Computed values

Ti5S8 (No. 12) | r2SCAN | unit cell volume (Z = 2) 471.6 Å³ | volume per atom 18.14 Å³
Cu2Al3 (R-3m) | SevenNet-0 (machine-learned potential) | cell volume (hexagonal axes) 213.4 Å³ | number of atoms in the cell 15
Rb2KNaCu2P2 (No. 6) | PBEsol | volume of the conventional unit cell 207.4 Å³ | number of atoms in the cell 8
Hf2Ti3Mo3N8 (No. 6) | PBE | volume of the conventional unit cell (Z = 1) 167.9 Å³ | volume per atom 10.49 Å³
Ba2Pt3Ga (Pmm2) | HSE06 | unit-cell volume 157.3 Å³ | number of atoms in the cell 6
TiW5Sb2 (P-4m2) | r2SCAN+SOC | volume of the unit cell (8 atoms) 132.9 Å³ | volume per atom 16.61 Å³
Fe7Ga4Al4 (No. 215) | PBEsol | cell volume V 182.1 Å³ | number of formula units Z 1
Sc3Rh4Zn (No. 166) | r2SCAN | unit cell volume (hexagonal axes) 376.9 Å³ | number of formula units Z 3
In3AlAs4 (Pm) | BEEF-vdW | volume of the conventional unit cell 227.6 Å³ | number of formula units Z 1
A15 Mo3Sn (Pm-3n) | r2SCAN | cell volume 132.1 Å³ | number of formula units Z 2
Na3Ba3PBi2 (P-62m) | r2SCAN | unit-cell volume (Z = 1) 311.3 Å³ | volume per atom 34.58 Å³
BaCaZr2O6 (No. 38) | PBE | unit cell volume 296.4 Å³ | number of atoms in the cell 20 | volume per atom 14.82 Å³
Zn2InGa6 (C2/m) | r2SCAN | volume of the unit cell 340.4 Å³ | number of atoms in the cell 18
AgSbF4 (No. 123) | LAK | cell volume (6 atoms) 89.13 Å³ | volume per atom 14.85 Å³
Hf3GaC (No. 63) | r2SCAN | conventional cell volume 339.0 Å³ | number of formula units Z 4
MgCoCu2B (No. 123) | PBEsol | unit cell volume 58.65 Å³ | number of formula units Z 1 | volume per atom 11.73 Å³
AgAu3Hg4Se3S (No. 1) | r2SCAN (remark: doubtful: it relaxed to a cell whose proportions differ from the given one's by over 8%) | unit cell volume 317.6 Å³ | number of formula units Z 1
Al4NAs2P (I-4) | vdW-DF3-opt2 | cell volume (16 atoms) 297.0 Å³ | volume per atom 18.56 Å³
MnIr2Al4 (No. 71) | r2SCAN | unit-cell volume (14 atoms) 207.3 Å³ | volume per atom 14.81 Å³
LaPO4 (P21/c) | HSE06 | conventional cell volume 308.9 Å³ | number of atoms in the cell 24 | volume per atom 12.87 Å³
Cr2CoPb (No. 225) | optB86b-vdW | unit cell volume 243.0 Å³ | number of formula units Z 4
BiTe2O5F (No. 4) | r2SCAN+D4 | cell volume (Z = 2) 279.4 Å³
MgZnCd2Se4 (No. 8) | MACE-MPA-0 (machine-learned potential) | cell volume V 443.3 Å³ | number of formula units Z 2
Al2Ge2Se3S (No. 42) | PET-MAD-S 1.6 (machine-learned potential) | unit cell volume (32 atoms) 738.0 Å³